{"formula": "orthorhombic zinc dicyanamide", "sg": "Pnma", "case": "neutral vacancy on the C sublattice (V_C), site 4c at 0.06 0.25 0.48, C-rich", "xc": "r²SCAN+rVV10", "formation energy [eV]": 0.59}